Computed values

crystal & space group & method & ΔH$_f$ [eV per atom] & measured \\
\hline
Ti$_4$Co$_4$Si$_7$ & I4/mmm & r2SCAN & -0.70 & - \\
CeYNi$_2$Bi$_2$ & P$\bar{4}$m2 & PBEsol & -0.65 & - \\
Tl2WO4 & P-1 & r2SCAN & -1.76 & Tl2WO4 (phase not stated): formation enthalpy -1159 kJ/mol (298 K) \\
LaIrSi & P2$_1$/c & r2SCAN & -1.05 & - \\